Compound	Space group	Case	Method	Result
YBiSe3	P2_1/m, #11	at 300 kelvin	r²SCAN+rVV10	median phonon group velocity (heat-carrying modes, κ_max direction) 1.2 km/s; median lifetime of the phonons responsible for heat conduction along the easiest heat-flow direction 12 ps
PdO2	R-3m, #166	at 300 kelvin	r²SCAN+rVV10	median group velocity vg of the heat carriers in the most thermally resistive direction 1.1 km/s; median relaxation time of heat-carrying phonons along the lowest-κ direction 44 ps
PtGeSeS2	C2/m, #12	at 300 kelvin	r²SCAN+rVV10	median phonon group velocity (heat-carrying modes, κ_max direction) 2.6 km/s; median lifetime of the phonons responsible for heat conduction along the easiest heat-flow direction 30 ps
CrSe2	P63/mmc	at 300 K	r²SCAN+rVV10	median group velocity vg of the heat carriers in the most thermally resistive direction 1.4 km/s; median relaxation time of heat-carrying phonons along the lowest-κ direction 90 ps
CsVF4	P2/c, #13	at 300 kelvin	r²SCAN+U	median phonon group velocity (heat-carrying modes, κ_max direction) 1.6 km/s; median lifetime of the phonons responsible for heat conduction along the easiest heat-flow direction 0.78 ps
PdPS	Pbcn, #60	at 300 kelvin	r²SCAN+rVV10	median group velocity vg of the heat carriers in the most thermally resistive direction 1.4 km/s; median relaxation time of heat-carrying phonons along the lowest-κ direction 100 ps
NdBi2O4I	P4/mmm, #123	at 300 kelvin	r2SCAN	median group velocity vg of the heat carriers in the most thermally resistive direction 1.7 km/s; median relaxation time of heat-carrying phonons along the lowest-κ direction 42 ps
SrGa2S4	I422, #97	at 600 kelvin	r2SCAN	median phonon group velocity (heat-carrying modes, κ_max direction) 3.1 km/s; median lifetime of the phonons responsible for heat conduction along the easiest heat-flow direction 2.9 ps
ramsdellite TiO2	Pnma	at 300 K	r2SCAN	median group velocity vg of the heat carriers in the most thermally resistive direction 2.3 km/s; median relaxation time of heat-carrying phonons along the lowest-κ direction 5.2 ps
HfSeS	P3m1, #156	at 300 kelvin	r²SCAN+rVV10	median group velocity vg of the heat carriers in the most thermally resistive direction 1.3 km/s; median relaxation time of heat-carrying phonons along the lowest-κ direction 90 ps
CrSiSe3	R-3, #148	at 600 kelvin	r²SCAN+rVV10	median group velocity vg of the heat carriers in the most thermally resistive direction 1.5 km/s; median relaxation time of heat-carrying phonons along the lowest-κ direction 34 ps
BSeF	R3m, #160	at 300 kelvin	r²SCAN+rVV10	median speed of heat-carrying phonons 3.8 km/s
MnVO4	Imma, #74	at 300 kelvin	r²SCAN+U	median group velocity vg of the heat carriers in the most thermally resistive direction 2.6 km/s; median relaxation time of heat-carrying phonons along the lowest-κ direction 7.9 ps
NiPSe3	C2/m, #12	at 600 kelvin	r²SCAN+rVV10	median phonon group velocity (heat-carrying modes, κ_max direction) 2.3 km/s; median lifetime of the phonons responsible for heat conduction along the easiest heat-flow direction 10 ps
HfP2Se6	R3, #146	at 600 kelvin	r²SCAN+rVV10	median phonon group velocity (heat-carrying modes, κ_max direction) 1.5 km/s; median lifetime of the phonons responsible for heat conduction along the easiest heat-flow direction 11 ps
NaSmS2	R-3m, #166	at 300 kelvin	r2SCAN	median phonon group velocity (heat-carrying modes, κ_max direction) 1.8 km/s; median lifetime of the phonons responsible for heat conduction along the easiest heat-flow direction 7.1 ps